Calculations on iron cobalt silicide (FeCo2Si) (space group P4/mmm) (constrained to the FeCo2Ga lattice) with DFT-PBEsol yield an orbital moment of the most magnetic element of 0.066 μB.